Simulation summary

When a Li atom occupying a Sr lattice site (Li_Sr) in GaSr2SiP (P2_1/m, no. 11) (site 2e at 0.18 0.25 0.4) is calculated with r2SCAN+rVV10 with HSE06 band edges, the (0/−) acceptor level above the valence band is 0.01 eV and the (0/−) acceptor level below the conduction band is 0.43 eV.

When C2H10CdCl4N2 (P2_1/c, no. 14) is calculated with r2SCAN+rVV10, the E_hull is 59 meV per atom, the E_coh per atom is 3.54 eV atom⁻¹ and the crystal density is 2.31 g/cc.